[r2SCANh] AlCaLiN2 (#14): magnetic moment = 0.00 μB/formula unit
[SCAN] Ti2Ta3CN4 (#187) (remark: another spin order may be lower): total spin moment per formula unit = 1.34 μB
[DFT-r2SCAN] ScMoB4 (Immm): total magnetic moment per formula unit = 0.00 μB
[DFT-r2SCAN] Zn2MgN2 (#164): total magnetic moment per formula unit = 0.00 μB